Calculated properties

We ran HSE06 with spin–orbit coupling on the AlAsSb (Sb fraction 0.1875)/GaAsSb (Sb fraction 0.1875) interface, strained to AlAs0.8125Sb0.1875 (001) and found that its band offset VBM(AlAs0.8125Sb0.1875) − VBM(GaAs0.8125Sb0.1875) is -0.517 eV, its computed energy gap of AlAs0.8125Sb0.1875 is 1.649 eV and its computed energy gap of GaAs0.8125Sb0.1875 is 0.889 eV.
When the SrZr0.5Ti0.5O3/PbSnO3 interface, strained to PbSnO3 (001) is calculated with a dielectric-dependent hybrid with spin–orbit coupling, the band offset VBM(SrZr0.5Ti0.5O3) − VBM(PbSnO3) is -0.750 eV, the computed energy gap of SrZr0.5Ti0.5O3 is 4.458 eV and the computed energy gap of PbSnO3 is 3.003 eV.